First-principles data

compound  space group  method  remark  formation energy [eV/atom]  measured
Mn16FeCr7O32  P-1  HSE  -  -2.1  -
Rb2KHg2Cl7  I4/mmm  r2SCAN+rVV10  -  -1.6  -
monoclinic Ba2SnSiGe2  #7  PET-OMat-S (machine-learned potential)  -  -0.5  -
monoclinic C14H19ClO  #11  r2SCAN+rVV10  -  -0.2  -
monoclinic RuCu2Zn8  #12  r²SCAN  -  -0.1  -
rhombohedral InGa3Al4P8  #160  MACE-MPA-0 (machine-learned potential)  -  -0.5  -
monoclinic C12H13NO  #4  r2SCAN+rVV10  -  -0.1  -
tetragonal K5Br4F  #139  r2SCAN+rVV10  -  -2.1  -
tetragonal Zr2FeZn  #123  r²SCAN  -  -0.2  -
L12 TiAl3  Pm-3m  rev-vdW-DF2  doubtful: it includes the strain energy of another functional's geometry  -0.4  TiAl3 (I4/mmm): formation enthalpy = -146.44 kJ/mol (298 K)